CaGa2O4 in Cmcm, orthorhombic / LDA / mean electron effective mass: 0.27 m_e
AsO2 in Pnma / r²SCAN+rVV10 / mean electron effective mass: 1.00 m_e
CaZnPBr in R-3m, rhombohedral / r²SCAN+rVV10 / mean electron effective mass: 0.30 m_e
In4AlSb3P2 in Cm, monoclinic / r2SCAN / mean electron effective mass: 0.05 m_e
Cs2Bi2USe6 in C2/m, monoclinic / r²SCAN+rVV10 / mean electron effective mass: 34.00 m_e
NaLiCu2O4 in Cm, monoclinic / r2SCAN / mean electron effective mass: 1.10 m_e
Rb5TaS4F2 in Amm2, orthorhombic / r²SCAN+rVV10 / mean electron effective mass: 2.30 m_e
CsNa(SH)2 in I4/m, tetragonal / r2SCAN / mean electron effective mass: 0.41 m_e
MgHg2SSe2 in Cmc21, orthorhombic / SCAN / mean electron effective mass: 0.08 m_e
MgI2 in R-3m / r²SCAN+rVV10 / mean electron effective mass: 0.43 m_e
Ge4SeTe3 in Pm, monoclinic, +1.6% uniaxial strain along [100], other dimensions held / rev-vdW-DF2 (remark: doubtful: the cells may differ in a second way, such as a distortion that only some of them made, so their differences needn't come from the stated change) / mean electron effective mass: 0.19 m_e
Sn2Ge2SSe3 in R3m, rhombohedral / HSE06 / mean electron effective mass: 0.30 m_e
KZnBe3F9 in P-6c2, hexagonal / r2SCAN / mean electron effective mass: 0.66 m_e
InGa2As3 in Cc, monoclinic / r²SCAN+rVV10 / mean electron effective mass: 0.05 m_e
C4H20B4I2N2O6 in P-1, triclinic, at 3 GPa / r²SCAN+D3(BJ) (remark: doubtful) / mean electron effective mass: 8.15 m_e
TlHF2 in R-3m, rhombohedral / r2SCAN / mean electron effective mass: 0.59 m_e
Zn2Ge2PAs3 in C2, monoclinic / PBEsol+SOC / mean electron effective mass: 0.03 m_e
Cd3Ga2Cl8 in C2/m, monoclinic / r²SCAN+rVV10 / mean electron effective mass: 0.69 m_e
marokite-type Mn3O4 / r²SCAN+U / mean electron effective mass: 2.00 m_e
TlCu2TeCl8 in P-1, triclinic / r²SCAN+rVV10 / mean electron effective mass: 2.30 m_e
Sr2SeBr2 in R-3m, rhombohedral / r²SCAN+rVV10 / mean electron effective mass: 0.71 m_e
HfTi2FeOs2Al6 in Imm2 / r2SCAN (remark: doubtful) / mean electron effective mass: 0.38 m_e
CmTaO4 in P2/c, monoclinic / r2SCAN / mean electron effective mass: 2.70 m_e
Au4SiGeO6 in P1, triclinic / SCAN / mean electron effective mass: 0.72 m_e